Computed values

| Crystal | Space group | Theory | Remark | Result |
|---|---|---|---|---|
| TiGeSi | Fdd2 | DFT-r2SCAN | - | magnetic moment 0.00 μB/formula unit |
| Fe1 O4 Zr1 | P21/c | r2SCAN+U | - | net magnetic moment 0.00 μB per formula unit |
| Ga3 Mg2 Mn1 | R-3m | DFT-r2SCAN | - | net magnetic moment per formula unit 0.00 μB |
| Bi1 Co1 Rh1 | Cmcm | r2SCAN+rVV10 | - | magnetic moment 0.00 μB/formula unit |
| C7HN | Pnma | DFT-r2SCAN | - | net magnetic moment per formula unit 0.00 μB |
| perovskite KNiF3 | Pm-3m | AM05+U | - | net magnetic moment 0.00 μB per formula unit |
| Ag1 B1 I4 | I-4 | DFT-r2SCAN | - | total magnetic moment per formula unit 0.00 μB |
| Ba1 H1 P1 Pt1 | P213 | DFT-r2SCAN | - | total magnetic moment 0.00 μB/formula unit |
| Cs1 P1 Pd1 S4 | I4/mcm | r2SCAN+rVV10 | - | magnetic moment 0.00 μB/formula unit |
| Pd11 V1 | Cmmm | DFT-r2SCAN | - | net moment 0.23 μB/formula unit |
| Al1 Co1 Cu1 Ir1 | P3m1 | DFT-PBEsol | another spin order may be lower | total magnetic moment 1.17 μB per formula unit |
| Ba1 Mo1 O6 Sn1 | P-1 | DFT-r2SCAN | - | net magnetic moment per formula unit 0.00 μB |
| TbZrNi2Sb2 | R3m | DFT-r2SCAN | 4f moments left out | magnetic moment 0.00 μB/formula unit |
| In2SnS | I-42d | r2SCAN+rVV10 | - | magnetic moment 0.00 μB/formula unit |
| Ag1 Al1 Mg1 Te3 | Cm | r2SCAN+rVV10 | - | magnetic moment 0.00 μB per formula unit |
| La1 O1 S1 | Cmce | r2SCAN+rVV10 | - | magnetic moment 0.00 μB per formula unit |
| VNiGe | Pnma | DFT-PBE | - | magnetic moment per formula unit 0.00 μB |
| Br6 Ce1 Cs2 | Fm-3m | r2SCAN+rVV10 | - | magnetic moment 0.00 μB/formula unit |
| Fe4 Nb1 Zr1 | F-43m | DFT-PBEsol | the magnetic order is undecided | magnetic moment per formula unit 5.26 μB |
| Rh1 Zr1 | Pnma | DFT-r2SCAN | - | net moment 0.00 μB/formula unit |
| Cr3 F2 O6 Os1 | P2 | r2SCAN+rVV10 | - | total spin moment per formula unit 6.0 μB |
| B2 O5 Si1 | C2 | DFT-HSE06 | - | total magnetic moment 0.00 μB per formula unit |
| Mn5 Se6 | R-3m | DFT-r2SCAN | - | magnetic moment per formula unit 3.00 μB |
| Mg4 N3 O3 Ti2 | P-3m1 | DFT-r2SCAN | - | total spin moment 0.00 μB/formula unit |